Calculated properties

[r2SCAN+rVV10] α-B6O (0001) on top of cubic MgSe (100), fit 2: separation work = 0.900 J/m^2, minimum interfacial distance = 2.10 Å, interfacial dipole shift = 2.05 eV
[r2SCAN+rVV10] mullite-type Bi2Al4O9 (010) on top of cubic GaAs (110): separation work = 0.45 J/m^2, minimum interfacial distance = 1.92 Å, interfacial dipole shift = -1.27 eV
[r2SCAN+rVV10] orthorhombic Si2CN4 (100) on top of tetragonal CaO2 (001): separation work = 1.21 J/m^2, minimum interfacial distance = 1.76 Å, interfacial dipole shift = 2.22 eV
[r2SCAN+rVV10] Cmcm MgTi2O5(023) on Cmcm Ta3N5(023): separation work = 2.48 J/m^2, minimum interfacial distance = 1.95 Å, interfacial dipole shift = -0.70 eV
[r2SCAN+rVV10] P63/mmc MoS2(0001) on C2/m Zn2V2O7(110): separation work = 0.280 J/m^2, minimum interfacial distance = 2.94 Å, interfacial dipole shift = -0.0672 eV
[r2SCAN+rVV10] rock-salt LiF (100) on top of tetragonal BiOBr (001): separation work = 0.225 J/m^2, minimum interfacial distance = 2.99 Å, interfacial dipole shift = -0.365 eV
[r2SCAN+rVV10] Fm-3m Ca(111) on P63mc AlN(10-10) (remark: this method failed a lab check: work of separation): separation work = 1.79 J/m^2
[r2SCAN+rVV10] fcc Pd (110) on top of cubic RhSi (110): separation work = 4.19 J/m^2, minimum interfacial distance = 2.32 Å, work function of Pd minus that of RhSi = -0.17 eV
[r2SCAN+rVV10] I4/mcm Ta5Si3(110) on P63/mmc Cd(10-11): separation work = 2.81 J/m^2, minimum interfacial distance = 2.55 Å, work function of Ta5Si3 minus that of Cd = 0.211 eV
[r2SCAN+rVV10] P63/mmc BN(0001) on Pnma YF3(010): separation work = 0.27 J/m^2, minimum interfacial distance = 2.87 Å, interfacial dipole shift = -0.14 eV
[r2SCAN+rVV10] cubic HfRu (111) on top of hexagonal SrPd5 (0001): separation work = 4.47 J/m^2, minimum interfacial distance = 2.46 Å, work function of HfRu minus that of SrPd5 = -1.74 eV
[r2SCAN+rVV10] olivine-type Ca2GeO4 (100) on top of tetragonal BaTe2 (112): separation work = 1.05 J/m^2, minimum interfacial distance = 2.74 Å, interfacial dipole shift = -2.80 eV
[r2SCAN+rVV10] bcc Na (110) on top of C15 MgCu2 (110): separation work = 1.26 J/m^2, minimum interfacial distance = 2.83 Å, work function of Na minus that of MgCu2 = -1.27 eV
[r2SCAN+rVV10] cubic ZrB12 (100) on top of C-type Pr2O3 (100) (remark: this method failed a lab check: work of separation): separation work = 1.45 J/m^2
[r2SCAN+rVV10] cubic Rb2SnCl6 (110) on top of cubic SrTiO3 (110): separation work = 0.289 J/m^2, minimum interfacial distance = 2.69 Å, interfacial dipole shift = -0.232 eV
[r2SCAN+rVV10] rhombohedral As (0001) on top of tetragonal Fe2B (101): separation work = 1.52 J/m^2, minimum interfacial distance = 2.10 Å, work function of As minus that of Fe2B = 0.19 eV
[r2SCAN+rVV10] tetragonal TiAl3 (112) on top of pyrochlore La2Zr2O7 (110) (remark: this method failed a lab check: work of separation): separation work = 0.847 J/m^2
[r2SCAN+rVV10] cubic Ba3SnO (100) on top of chalcopyrite CaGeN2 (001) (remark: this method failed a lab check: work of separation): separation work = 2.09 J/m^2
[r2SCAN+rVV10] orthorhombic Ca3SiO (001) on top of cubic SrTiO3 (110), fit 2: separation work = 1.08 J/m^2, minimum interfacial distance = 2.30 Å
[r2SCAN+rVV10] hexagonal Nb3S4 (10-10) on top of hexagonal Ru (0001): separation work = 2.23 J/m^2, minimum interfacial distance = 2.44 Å, work function of Nb3S4 minus that of Ru = -1.58 eV
[r2SCAN+rVV10] Pm-3m NiAl(110) on P4/mmm TiAl(101): separation work = 3.28 J/m^2, minimum interfacial distance = 2.36 Å, work function of NiAl minus that of TiAl = 0.536 eV
[r2SCAN+rVV10] F-43m CdTe(110) on Fm-3m SrF2(110): separation work = 0.228 J/m^2, minimum interfacial distance = 2.22 Å, interfacial dipole shift = 1.03 eV
[r2SCAN+rVV10] film of Ni (111) on Ga2O3 (01−12) (corundum structure) (remark: this method failed a lab check: a work of adhesion's change between two substrates): ideal work of separation (W_sep) = 1.96 J/m^2, W_adh (upper limit 2 × metal surface energy) = 1.96 J/m^2, Young–Dupré contact angle = 102 deg
[r2SCAN+rVV10] hcp Os (0001) on top of hexagonal Re (0001): separation work = 7.03 J/m^2, minimum interfacial distance = 2.70 Å, work function of Os minus that of Re = 0.340 eV
[r2SCAN+rVV10] orthorhombic Bi2SiO5 (100) on top of antifluorite Na2Te (110): separation work = 0.755 J/m^2, minimum interfacial distance = 2.18 Å
[r2SCAN+rVV10] cubic Rb2TeCl6 (110) on top of tetragonal CuInSe2 (110): separation work = 0.359 J/m^2, minimum interfacial distance = 2.28 Å, interfacial dipole shift = -0.660 eV
[r2SCAN+rVV10] C15 YRh2 (110) on top of cubic CdTe (110) (remark: this method failed a lab check: work of separation): separation work = 1.84 J/m^2
[r2SCAN+rVV10] film of Bi (0001) on TiSi (210) (FeB structure): ideal work of separation (W_sep) = 0.81 J/m^2, W_adh (upper limit 2 × metal surface energy) = 0.62 J/m^2, Young–Dupré contact angle = 0 deg, vertical distance across the interface = 2.36 Å
[r2SCAN+rVV10] L21 Co2MnAl (111) on top of tetragonal La2O2Te (101) (remark: this method failed a lab check: work of separation): separation work = 1.49 J/m^2
[r2SCAN+rVV10] Im-3m W(110) on Cmc21 SrBi2Ta2O9(100) (remark: this method failed a lab check: work of separation): separation work = 3.19 J/m^2
[r2SCAN+rVV10] cubic ScPtSb (100) on top of rock-salt MgO (100): separation work = 0.60 J/m^2, minimum interfacial distance = 2.29 Å, interfacial dipole shift = 0.95 eV
[r2SCAN+rVV10] Fm-3m ScS(100) on P63/mmc Ti2AlC(0001): separation work = 2.58 J/m^2, minimum interfacial distance = 2.54 Å, work function of ScS minus that of Ti2AlC = -2.03 eV